DFT results

AlTe (R3m) (at 2 GPa) was studied in rev-vdW-DF2 (remark: without LO-TO splitting), where its highest Γ-point phonon frequency equals 443 cm^-1.

CaSr₂S₃ (Immm) was studied in r2SCAN+rVV10 (remark: without LO-TO splitting), where its highest Γ-point phonon frequency equals 244 cm^-1.

Within DFT-r2SCAN, MoRuIrO6 (P3m1) (+1% biaxial strain in the (0001) plane) (remark: without LO-TO splitting) is found to have a highest Γ-point phonon frequency of 618 cm^-1.

Within rVV10, PtSnZrS₆ (P3m1) (+2.25% shear strain between [11-20] and [1-100]) (remark: without LO-TO splitting) is found to have a highest Γ-point phonon frequency of 339 cm^-1.

AlScCO (R-3m) was studied in DFT-r2SCAN (remark: without LO-TO splitting), where its highest Γ-point phonon frequency equals 759 cm^-1.

Within MACE-MPA-0 (machine-learned potential), Zn₄Ag₄Li (I4/mmm) (remark: without LO-TO splitting) is found to have a highest Γ-point phonon frequency of 357 cm^-1.

GaNi₂Cu₂Zr (Imm2) (+1% biaxial strain in the (001) plane) was studied in DFT-r2SCAN (remark: without LO-TO splitting), where its highest Γ-point phonon frequency equals 362 cm^-1.

Within DFT-PBEsol, orthorhombic ZnSiN2 (Pna21) (+1.8% shear strain between [001] and [100]) (remark: without LO-TO splitting) is found to have a highest Γ-point phonon frequency of 922 cm^-1.

Within r2SCAN+rVV10, CsAg3Se2 (C2/m) (remark: without LO-TO splitting) is found to have a highest Γ-point phonon frequency of 175 cm^-1.

Cd₃Ni₂Co (P4/mmm) (on the lattice of CoNi2Ga3) was studied in DFT-r2SCAN (remark: without LO-TO splitting), where its highest Γ-point phonon frequency equals 325 cm^-1.

Within r2SCAN+U, NiTlNaF₆ (P-31c) (remark: without LO-TO splitting) is found to have a highest Γ-point phonon frequency of 441 cm^-1.

Cu₄AlTa (F-43m) was studied in DFT-r2SCAN (remark: without LO-TO splitting), where its highest Γ-point phonon frequency equals 373 cm^-1.

Sr2MnO3 (Immm) (-0.5% uniaxial strain along [010]) was studied in DFT-r2SCAN (remark: without LO-TO splitting), where its highest Γ-point phonon frequency equals 551 cm^-1.

HfZrS2Se2 (Cm) (+2% uniaxial strain along [010]) was studied in PET-MAD-S 1.6+D3(BJ) (machine-learned potential) (remark: without LO-TO splitting), where its highest Γ-point phonon frequency equals 297 cm^-1.

Within MACE-MPA-0 (machine-learned potential), CoAgCuAl5 (P3m1) (remark: without LO-TO splitting) is found to have a highest Γ-point phonon frequency of 328 cm^-1.

Within BLYP, CsNaOsO4 (I-4) (remark: without LO-TO splitting) is found to have a highest Γ-point phonon frequency of 842 cm^-1.